formula; symmetry; case; method; volume per atom [A^3/atom]
AuInSSe; I212121; -; optB88-vdW; 27
CaIn2Se4; I422; -; WC; 27
YAmO4; R-3m; -; DFT-r2SCAN; 13
MgPb2ZnTe4; I-4; -; DFT-r2SCAN; 38
PaMnSi2; Cmcm; -; r2SCAN+rVV10; 17
RbSc(SO4)2; P-3m1; -; DFT-r2SCAN; 16
Pt12Cu3Ga; P4/mmm; -; DFT-r2SCAN; 15
half-Heusler LuPtSb; -; -; DFT-r2SCAN; 23
CrC; Fm-3m; +1.6% biaxial strain in the (110) plane; DFT-PBEsol; 8
Ag6BiF12; P-1; -; DFT-r2SCAN; 15
Cu2CoAl3; P4/mmm; -; DFT-PBEsol; 12
Mg4GaSn5; P4/mmm; +2% uniaxial strain along [110]; PET-OMAD-S (machine-learned potential); 23